DFT results

1. CaP2 (calcium phosphide) [P2_1/c]: HSE06+SOC intrinsic S at T = 900 K (DOS scattering model) 444 uV/K